Computed values

PW91 predicts that Ta2O5 in Cmmm (+3% uniaxial strain along [100], other dimensions held) has a hole effective mass (harmonic mean over directions) of 2.286 m_0.